Simulation summary

| Formula | Space group | Theory | Result |
|---|---|---|---|
| BiInTeO6 | P-31c | r²SCAN | volume of the unit cell 248.4 Å³; number of atoms in the cell 18 |
| AgCu2AuSn2 | I4mm, No. 107 | PBEsol | unit cell volume (Z = 2) 213.2 Å³; volume per atom 17.77 Å³ |
| Cd2TeS | P-4m2 | PBE | unit cell volume 123.6 Å³; number of atoms in the cell 4; volume per atom 30.89 Å³ |
| Sc2CrBe3 | R-3m, No. 166 | r²SCAN | volume of the conventional unit cell (hexagonal axes) 256.1 Å³; number of atoms in the cell 18; volume per atom 14.23 Å³ |
| In2GaAl3N6 | Cm, No. 8 | PBEsol | unit cell volume 291.1 Å³; number of formula units Z 2 |
| Fe3AgB2 | P6_422, No. 181 | PBE | conventional cell volume (Z = 3) 190.3 Å³ |
| CoSiP2 | C2, No. 5 | vdW-DF2 | cell volume (8 atoms) 143.3 Å³ |
| HfTi2C2N | P-3m1 | PBEsol | unit cell volume 62.91 Å³; number of formula units Z 1 |